With MACE-MPA-0 (machine-learned potential), we obtain for trigonal PtNi2I9 (space group #143) a volume of the conventional unit cell (12 atoms) of 396.6 Å³ and a volume per atom of 33.05 Å³. Calculations on triclinic NbSe2Br2 (space group #2) with r2SCAN+rVV10 yield a volume of the conventional unit cell (10 atoms) of 261.0 Å³.